Calculated properties

crystal & symmetry & case & measured & functional & remark & result \\
\hline
SrMnOS & Cmc21 & - & - & HSE06 hybrid DFT & - & calculated least direct gap 3.74 eV \\
Cs2NiP2 & Cmcm & - & - & r²SCAN+rVV10 & - & energy above hull 0.0 meV/atom; cohesive energy 3.32 eV/atom; density 4.41 g/cm³ \\
LiNiPO4 & Pnma & - & static permittivity 5.18 (ceramic, microwave frequency, sintered at 825 C, over 95% dense) & r²SCAN+U, with HSE06's ε∞ & - & static dielectric constant 7.2 \\
LiBaSF & P4/nmm & - & - & PET-MAD-S 1.6 (machine-learned potential) & - & lowest optical phonon at the zone centre (negative if imaginary) 83.65 cm⁻¹ \\
In4Cu2Au & C2/m, No. 12 & (100) slab, thickness t = 10.7 Å & - & HSE06 hybrid DFT & - & calculated band gap 0.00 eV \\
SnInMg4 & P4/mmm, No. 123 & - & - & r2SCAN meta-GGA & - & quadrupole coupling size (In) 127 MHz; highest NQR line (In) 21.2 MHz; field gradient Vzz (Sn) 1.17 ×10²¹ V/m²; field gradient's asymmetry (Sn) 0.00 \\
wurtzite cadmium(II) sulfide & - & substitutional In impurity at the Cd site, in the growth environment that most promotes this defect & - & r²SCAN+rVV10 with HSE06 band edges & further charges may be stable & formation energy with Fermi level in mid gap -0.54 eV \\
RhScGe & Pnma, No. 62 & substitutional Y impurity at the Sc site, 1 out of 8 & - & r2SCAN meta-GGA & - & substitution energy 0.15 eV \\
BaBSe3 & P1, No. 1 & in the unit cell of BaBS3 & - & DFT (PBEsol) & - & lowest optical phonon at the zone centre (negative if imaginary) 54.50 cm⁻¹ \\
Zr3RuIr2Ga3 & P-62m & - & - & r2SCAN meta-GGA & - & plasma frequency 2.57 eV; rms Fermi velocity 2.71 ×10⁵ m/s; resistivity times mean free path 24.4 ×10⁻¹⁶ Ω m²; lowest plasma frequency 2.14 eV; highest plasma frequency 2.77 eV; resistivity times mean free path along best axis 21.2 ×10⁻¹⁶ Ω m² \\
LiCa2C3H & P4/mbm, No. 127 & - & - & r2SCAN meta-GGA & - & strongest infrared line 1762 cm-1; strongest infrared line's intensity 3600 km/mol; total infrared intensity 10842 km/mol; highest polar longitudinal frequency 1810 cm-1 \\
Ga2PtMgCa & Imm2, No. 44 & - & - & r2SCAN meta-GGA & - & states at the Fermi level 0.51 per eV per atom \\